{"compound": "monoclinic TaOCl2", "space_group": "C2/m", "method": "r²SCAN+rVV10", "cell volume (Z = 4) [Å³]": 317.9, "volume per atom [Å³]": 19.87}
{"compound": "triclinic ordered In0.75Ga0.25SeTe", "space_group": "P1", "method": "HSE", "unit-cell volume [Å³]": 370.1, "number of atoms in the cell": 12}
{"compound": "monoclinic Na4P2S6", "space_group": "C2/m", "method": "r²SCAN", "unit-cell volume (Z = 2) [Å³]": 544.8}
{"compound": "VNb2TaO8", "space_group": "Cmmm", "method": "GGA-PBE", "volume of the conventional unit cell [Å³]": 279.4, "number of formula units Z": 2}
{"compound": "orthorhombic La2Ni8AlSi", "space_group": "Immm", "method": "r²SCAN", "cell volume [Å³]": 345.0, "number of formula units Z": 2}
{"compound": "hexagonal SmMgIn", "space_group": "P-62m", "method": "r²SCAN", "conventional cell volume (Z = 3) [Å³]": 237.4}
{"compound": "tetragonal Cs2PtH4", "space_group": "P4_2/mnm", "method": "r²SCAN+rVV10", "unit-cell volume (Z = 2) [Å³]": 323.7, "volume per atom [Å³]": 23.12}
{"compound": "monoclinic ordered IrSbTe0.5S0.5", "space_group": "P2_1", "method": "r²SCAN+rVV10", "unit-cell volume (12 atoms) [Å³]": 245.0, "volume per atom [Å³]": 20.42}
{"compound": "orthorhombic ordered Hf0.25Zr0.75TiAs", "space_group": "Amm2", "method": "r²SCAN", "cell volume V (24 atoms) [Å³]": 421.9}
{"compound": "tetragonal LiBa4TaNb2O12", "space_group": "I4/mmm", "method": "r²SCAN", "unit cell volume (40 atoms) [Å³]": 555.8}
{"compound": "monoclinic MgCd2Ni2O5", "space_group": "Cm", "method": "HISS", "unit-cell volume [Å³]": 248.7, "number of atoms in the cell": 20}
{"compound": "monoclinic LuTiO3I", "space_group": "C2/m", "method": "r²SCAN+rVV10", "volume of the unit cell [Å³]": 442.3, "number of atoms in the cell": 24}
{"compound": "triclinic Sr8CrSn7O24", "space_group": "P-1", "method": "r²SCANh", "unit-cell volume (40 atoms) [Å³]": 514.8}
{"compound": "monoclinic Te2O2SeS", "space_group": "Pm", "method": "r²SCAN+D3(BJ)", "conventional cell volume [Å³]": 117.7, "number of formula units Z": 1}
{"compound": "orthorhombic InGa2As3", "space_group": "Imm2", "method": "PBEsol+D3(BJ)", "unit cell volume [Å³]": 290.6, "number of atoms in the cell": 12}
{"compound": "monoclinic PdAl2O4", "space_group": "P2/m", "method": "r²SCAN", "unit cell volume (Z = 11) [Å³]": 788.5}